Calculations on the (100) surface of La3Ni4Ga2 (C2/m) (ending in Ni over La) with DFT-r2SCAN yield an electron work function of 2.92 eV.
Calculations on the (100) surface of HoRuSi2 (P21/m) with DFT-r2SCAN yield an electron work function of 3.19 eV.
With DFT-r2SCAN, we obtain for a (0001) slab of In3Rh2Ti3 (P-62m) (a half layer of Ti termination above Rh2In3) an electron work function of 3.37 eV.
With r2SCAN+SOC, we obtain for a (100) slab of BaIrP2Rh (I-4m2) (7.8 Å thick film) (remark: doubtful: the cells may differ in a second way, such as a distortion that only some of them made, so their differences needn't come from the stated change) an electron work function of 3.83 eV.
Calculations on a (001) slab of Ge2N2Sr3 (P21/m) (Sr (out of SrGe) termination above N, Ge (out of SrGe) and Sr) with DFT-r2SCAN yield an electron work function of 2.52 eV.
With DFT-r2SCAN, we obtain for a (20-1) slab of CuGe3Sc3 (C2/m) an electron work function of 3.27 eV.
Calculations on a (100) slab of D03 LaMg3 (2 Mg termination above LaMg) with DFT-r2SCAN yield an electron work function of 3.36 eV.
With r2SCAN+rVV10, we obtain for a (211) slab of NbTc2Ti (Fm-3m) an electron work function of 4.02 eV.
Calculations on the (101) surface of Y2BiO2 (I4/mmm) (ending in half a plane of Bi over O) with DFT-r2SCAN yield an electron work function of 3.94 eV.
Calculations on a (001) slab of sigma-phase AlTa2 (Ta6Al5 termination above 4 Ta) with DFT-r2SCAN yield an electron work function of 4.42 eV.
With DFT-r2SCAN, we obtain for a (101) slab of Mn7N2Zn (P4/mmm) (a half layer of MnZn termination above Mn2N) an electron work function of 4.09 eV.
With DFT-r2SCAN, we obtain for a (11-20) slab of ordered Sn0.5Ge1.5C (P3m1) (5.4 Å thick film) an electron work function of 4.63 eV.
With rMS-RPBEl, we obtain for a (001) slab of N5Zr4 (C2/m) (20.4 Å thick film) an electron work function of 3.17 eV.
With DFT-r2SCAN, we obtain for a (111) slab of CFe6W6 (Fd-3m) (3 W termination above Fe) an electron work function of 4.59 eV.
Calculations on a (001) slab of AsSn3Te2 (C2/m) (6.6 Å thick film) with r2SCAN+rVV10 yield an electron work function of 4.75 eV.
With DFT-r2SCAN, we obtain for a (211) slab of Ni6Pr12Tl (Im-3) (NM calculation) an electron work function of 2.79 eV.